Within DFT-r2SCAN, Rh7Ca4Sb6 (space group Im-3m) is found to have a field gradient Vzz (Ca) of 4.74 ×10²¹ V/m², a field gradient's asymmetry (Ca) of 0.00, a quadrupole coupling size (Ca) of 4.68 MHz, a highest NQR line (Ca) of 1.00 MHz, a field gradient Vzz (Sb) of 6.82 ×10²¹ V/m² and a field gradient's asymmetry (Sb) of 0.00.

Bi4Sc3Sr2 (space group P2_1/c) was studied in r2SCAN+rVV10, where its field gradient Vzz (Sr) equals -2.77 ×10²¹ V/m², its field gradient's asymmetry (Sr) equals 0.50, its quadrupole coupling size (Sr) equals 20.5 MHz and its highest NQR line (Sr) equals 3.34 MHz.

Within r2SCAN + spin-orbit coupling, PtPd2Co4 (space group Cmmm) is found to have an orbital moments (spins along a, Pd) of 0.029 μB.

germanium(II) sulfide (space group C2/m) was studied in r2SCAN+rVV10, where its energy above competing phases equals 72 meV/atom and its states at Fermi level equals 0.03 per eV per atom.

SrGaSn (space group P63/mmc) was studied in DFT-r2SCAN, where its plasma energy equals 1.9 eV, its root mean square Fermi speed equals 0.50 ×10⁶ m/s, its states of both spins at Fermi level equals 0.16 per eV per atom, its electron phonon coupling lambda equals 0.25, its transport electron phonon coupling equals 0.23 and its phonon energy below which half of the transport coupling lies equals 9.1 meV.

Within r2SCAN+rVV10, GaZnAgSe3 (space group Cm) (at a temperature of 300 K) is found to have a frequency below which heat is carried in 100 nm grains (50%) of 49 cm-1 and a frequency below which heat is carried in 100 nm grains (90%) of 116 cm-1.

Within r2SCAN with HSE06 band edges, cobalt on the zinc site (Co_Zn) in PtZnSr3O6 (space group R-3c) is found to have a zero phonon line (electron capture at charge +1) of 3.42 eV, a relaxation energy (electron capture at charge +1) of 0.70 eV, a mean phonon energy (electron capture at charge +1) of 53 meV, a lower bound on the Huang Rhys factor (electron capture at charge +1) of 13.1 and an emission peak if radiative (electron capture at charge +1) of 2.73 eV.

YTbSm2N4 (space group P2/m) was studied in DFT-r2SCAN (remark: 4f levels left out), where its energy above hull equals 7 meV/atom and its density equals 8.11 g/cm³.

ThGdAs2 (space group R-3m) was studied in r2SCAN+rVV10, where its states at Fermi level with spin-orbit coupling equals 0.38 per eV per atom.

NiRh4Zr3 (space group P4/mmm) was studied in DFT-PBEsol, where its computed band gap equals 0.0 eV.

Within DFT-r2SCAN, YMg4La3 (space group P4/mmm) is found to have an energy of formation of -0.1 eV/atom.

Within r2SCAN+rVV10 with HSE06 band edges, the cubic KCl(110)/hexagonal InN(11-20) heterojunction is found to have a valence offset (film less substrate) of -2.63 eV and a conduction offset (film less substrate) of 3.28 eV.

a-SiCN:H (49 at.% Si, 13 at.% C, 18 at.% N and 20 at.% H, mass density 1.963 g cm⁻³) was studied in r2SCAN with HSE06's shift (remark: a learned potential made the glass; this method failed a lab check: refractive index), where its refractive index at 633 nm equals 2.536.

Sc5Ge2As (space group I4/mcm) was studied in DFT-r2SCAN, where its field gradient Vzz (Ge) equals 7.13 ×10²¹ V/m², its field gradient's asymmetry (Ge) equals 0.53, its quadrupole coupling size (Ge) equals 33.8 MHz, its highest NQR line (Ge) equals 5.50 MHz, its field gradient Vzz (As) equals 1.88 ×10²¹ V/m² and its field gradient's asymmetry (As) equals 0.00.

Within r2SCAN+rVV10, the interface between Ta(110) and B-ended NbB2(0001) (remark: this method failed its lab check) is found to have a work of separation of 6.61 J/m², a work of adhesion (at most twice the metal's surface energy) of 5.72 J/m² and a contact angle of 0 degrees.

Within r2SCAN+rVV10 with HSE06 band edges, the cubic CdS(110)/cubic Y2O3(110) heterojunction is found to have a valence offset (film less substrate) of 1.11 eV and a conduction offset (film less substrate) of -2.46 eV.

Pt2Ni3Ti3 (space group Pmmm) was studied in DFT-r2SCAN (remark: metallic, and in good metals electrons carry most of the heat), where its bulk over shear modulus equals 2.43, its longitudinal sound speed equals 5.38 km/s, its transverse sound speed equals 2.77 km/s, its mean sound speed equals 3.11 km/s, its Debye temperature equals 388 K and its minimum lattice thermal conductivity equals 1.1 W/(m K).

Within r2SCAN+rVV10, Li2Cd3Br8 (space group C2/m) is found to have a computed band gap of 3.3 eV.

Within DFT-r2SCAN, Zn2Mg3O5 (space group I4/mmm) is found to have an energy of formation of -2.2 eV/atom.

Within PET-OMat-S (machine-learned potential), Fe4YMg (space group F-43m) is found to have a shear modulus (Hill average) of 53.36 GPa, a Young's modulus (Hill average) of 128.8 GPa, an elastic constant C11 of 137.0 GPa, an elastic constant C12 of 41.49 GPa, an elastic constant C44 of 57.45 GPa and a Poisson's ratio (Hill average) of 0.207.

Sn3PdRh2La3 (space group P-62m) was studied in DFT-r2SCAN, where its bulk modulus equals 96 GPa.

Within DFT-r2SCAN, HfAuZn3 (space group Pnma) is found to have a field gradient Vzz (Hf) of 20.3 ×10²¹ V/m², a field gradient's asymmetry (Hf) of 0.75, a quadrupole coupling size (Hf) of 1651 MHz and a highest NQR line (Hf) of 333 MHz.

A neutral indium vacancy (V_In) (next to 12 Cu, 3 Hf and 1 In) in In3Cu8Hf (space group P1) (vs. pure elements, 36 atoms/cell) was studied in r2SCAN+SOC (remark: doubtful: it includes the strain energy of another functional's geometry), where its defect formation energy equals 1.3 eV.

MgCdZn2Te4 (space group Pm) was studied in r2SCAN+rVV10, where its density equals 5.20 g/cm³, its energy above competing phases equals 25 meV/atom and its cohesive energy equals 2.68 eV/atom.

OsBa3Sb2O6 (space group P-3m1) was studied in DFT-PBEsol, where its computed band gap equals 0.0 eV.

Within Boltzmann equation in PET-OMat, on a structure that the potential relaxed and DFT didn't, TaAuO4 (space group P-1) (temperature: 300, grain: 20) is found to have a mean lattice thermal conductivity at 300 K by the Boltzmann equation in a learned potential of 12.81 W/(m K), a lattice thermal conductivity in its best direction at 300 K by the Boltzmann equation in a learned potential of 17.95 W/(m K), a lattice thermal conductivity in its worst direction at 300 K by the Boltzmann equation in a learned potential of 5.11 W/(m K), a ratio of the best direction's lattice thermal conductivity to the worst's at 300 K by the Boltzmann equation in a learned potential of 3.52, a mean lattice thermal conductivity with one isotope of each element at 300 K by the Boltzmann equation in a learned potential of 12.81 W/(m K) and a mean width of the phonons, as a share of their frequency, at 300 K by the Boltzmann equation in a learned potential of 1.14 %.

Within r2SCAN+rVV10, C18H14Cl2N2Pd (space group C2/c) is found to have a mean electron mass of 4.80 m_e.

Al2GaSb3 (space group Cc) was studied in r2SCANh, where its volume equals 29 Å³/atom.

CdGaBr5 (space group C2/c) was studied in r2SCAN+rVV10, where its computed band gap equals 2.3 eV.

Within HSE06 + spin-orbit coupling, holes in beta-calcium pentafluoroaluminate (remark: The holes are so heavy that they may hop rather than move in bands, which the calculation assumes) is found to have a Seebeck coefficient at 300 K (doping 1e+18 per cm³) of 800 μV/K, a Seebeck coefficient at 300 K (doping 1e+19 per cm³) of 601 μV/K, a Seebeck coefficient at 300 K (doping 1e+20 per cm³) of 404 μV/K and a Seebeck coefficient at 300 K (doping 1e+21 per cm³) of 211 μV/K.

A silicon antisite on the nitrogen site (Si_N) in gamma-trisilicon tetranitride (in the growth regime where the defect forms most readily) was studied in r2SCAN with HSE06 band edges, where its formation energy with Fermi level at valence band top (charge +2) equals 3.02 eV, its formation energy with Fermi level at valence band top (charge +1) equals 5.83 eV, its formation energy with Fermi level at valence band top (charge 0) equals 8.91 eV and its formation energy with Fermi level at valence band top (charge -1) equals 12.57 eV.

Cd2As3P (space group C2) was studied in r2SCAN+rVV10, where its density equals 5.51 g/cm³, its energy above competing phases equals 13 meV/atom and its cohesive energy equals 2.70 eV/atom.